Computed values

- C<sub>14</sub>H<sub>17</sub>N<sub>3</sub>O<sub>4</sub>S (P-1): r2SCAN+rVV10 formation energy -0.2 eV per atom
- Zr<sub>2</sub>NiC (zirconium nickel carbide) (Cmcm): r2SCAN meta-GGA formation energy -0.7 eV per atom
- VHI<sub>4</sub> (C2/c): r2SCAN+U+rVV10 formation energy -0.3 eV per atom
- ordered In<sub>0.5</sub>Ga<sub>0.5</sub>BP<sub>2</sub> (Amm2): DFT (PBEsol) formation energy -0.1 eV per atom
- Ta3SiTe6 (Pnma): r2SCAN+rVV10 formation energy -0.4 eV per atom
- Pd2AuSbSn (P3m1): HSE06 hybrid DFT (remark: doubtful: it includes the strain energy of another functional's geometry) formation energy -0.4 eV per atom
- Ti<sub>2</sub>NbGeC (Cmcm): DFT (PBEsol) formation energy -0.8 eV per atom
- BeZnI<sub>3</sub>Br (P1): MACE-MPA-0+D3(BJ) (machine-learned potential) formation energy -0.9 eV per atom
- intermetallic La<sub>2</sub>Ni (Cmcm): r2SCAN meta-GGA formation energy -0.2 eV per atom
- Ag<sub>2</sub>Zn<sub>0.75</sub>Fe<sub>0.25</sub>SiS<sub>4</sub> (Pc), configurationally random alloy: r2SCAN meta-GGA formation energy -0.6 eV per atom
- BaCuZn3 (Pm-3m): r2SCAN meta-GGA formation energy -0.1 eV per atom
- intermetallic Sc<sub>4</sub>RhCo<sub>2</sub>Ag (R-3m): HSE06 hybrid DFT formation energy -0.4 eV per atom
- C<sub>9</sub>H<sub>7</sub>P<sub>3</sub> (P-1): BEEF-vdW (remark: doubtful: it includes the strain energy of another functional's geometry) formation energy 0.2 eV per atom
- KBr3 (R-3m): r2SCAN meta-GGA formation energy -1.1 eV per atom
- intermetallic CaY<sub>2</sub>Co (P4/mmm): r2SCAN meta-GGA formation energy 0.0 eV per atom
- intermetallic In<sub>7</sub>Sn<sub>3</sub> (C2/m): r2SCAN meta-GGA formation energy 0.1 eV per atom
- TiW<sub>2</sub>CN<sub>2</sub> (Cm): HSE06 hybrid DFT formation energy -0.8 eV per atom
- intermetallic LiBaAlBi<sub>2</sub> (I-4m2): r2SCAN+rVV10 formation energy -0.7 eV per atom
- La<sub>3</sub>O<sub>8</sub> (lanthanum oxide) (P-31m): DFT (PBEsol) formation energy -1.4 eV per atom
- CuRhVO6 (P-421m): r2SCAN meta-GGA formation energy -1.4 eV per atom
- ordered In<sub>1.5</sub>Al<sub>0.5</sub>Te<sub>3</sub> (R3): r2SCAN meta-GGA formation energy -0.4 eV per atom
- Zn<sub>7</sub>O<sub>6</sub>S (P2<sub>1</sub>): r2SCAN meta-GGA formation energy -1.5 eV per atom
- CdPb<sub>4</sub>S<sub>3</sub>Se<sub>2</sub> (I4/mmm): DFT-LDA formation energy -0.6 eV per atom
- Sc2Si3 (Fdd2): vdW-DF-cx (remark: doubtful: it includes the strain energy of another functional's geometry) formation energy -0.7 eV per atom
- KSn<sub>2</sub>As<sub>2</sub> (potassium tin arsenide) (R-3m): revTPSS (remark: doubtful: it includes the strain energy of another functional's geometry) formation energy -0.3 eV per atom
- ordered Ba<sub>1.5</sub>Ca<sub>0.5</sub>Pt (C2/m): r2SCAN+rVV10 formation energy -0.6 eV per atom
- Si<sub>39</sub>BC<sub>39</sub>As (Cm): r2SCAN meta-GGA formation energy -0.3 eV per atom
- intermetallic Mn<sub>6</sub>RhPt (P4/mmm): r2SCAN meta-GGA formation energy -0.4 eV per atom
- Lu<sub>16</sub>Zr<sub>15</sub>SnO<sub>56</sub> (lutetium zirconium tin oxide) (Cm): r2SCAN meta-GGA formation energy -3.6 eV per atom
- LiSc<sub>2</sub>O<sub>3</sub> (lithium scandium oxide) (I4/mmm): r2SCAN meta-GGA formation energy -3.2 eV per atom
- NaYTe<sub>2</sub> (sodium yttrium telluride) (R-3m): r2SCAN+rVV10 formation energy -1.6 eV per atom
- intermetallic AuCu<sub>4</sub>In (P3m1): HSE06 hybrid DFT formation energy 0.1 eV per atom